Calculated properties

Crystal; Space group; Functional; Remark; Highest vibrational frequency at Γ including longitudinal-transverse optical splitting [cm⁻¹]
beta-triniobium octabromide; -; revPBE; it relaxed far from the starting structure; 289
Ta4AlC3; P63/mmc; r2SCAN+D4; the same as without the splitting, since it is a metal in r²SCAN+D4; 683